Crystal; Space group; System; measured; Method; Remark; Result
Li₂Ni₅MnO₈; P4₂/mmc, no. 131; -; -; r2SCAN+U; -; "shear modulus 96 GPa; Young's modulus 244 GPa"
Ga₀.₉Ta₀.₁O₁.₆/GaN insulator-semiconductor interface; -; -; -; r2SCAN with hybrid band edges; "a learned potential made the glass; this method failed a lab check: barrier for electrons"; electron barrier 0.451 eV
Ni₂B (dinickel boride); I4/mcm, no. 140; -; formation enthalpy -63.8 kJ/mol (tetragonal, 298 K); r2SCAN0; -; formation energy -0.10 eV/atom
Nb4CP3; P63/mmc; spin-orbit: if heavy; -; r2SCAN with the coupling to phonons; -; Sommerfeld coefficient γ in r2SCAN, with any correction for spin-orbit coupling 6.44 mJ/(mol K²)
AgSc₂CSn; P4/mmm, no. 123; on the lattice of MgSc2CSn; -; HSE06; -; calculated band gap 0.00 eV
La₂MgPd₄P₃; P4̄m2, no. 115; -; -; r2SCAN; -; bulk modulus 114 GPa
ZrPtAl; P6̄2m, no. 189; -; -; WC; doubtful: it relaxed to a cell whose proportions differ from the given one's by over 8%; lowest optical phonon at the zone centre (negative if imaginary) 87.24 cm⁻¹
ordered InP₀.₅As₀.₃₇₅Sb₀.₁₂₅; P3m1, no. 156; neutral antisite Sb on the P sublattice (site 3 of 4), 48-atom cell, from the pure elements; -; N12; doubtful: it includes the strain energy of another functional's geometry; formation energy 0.21 eV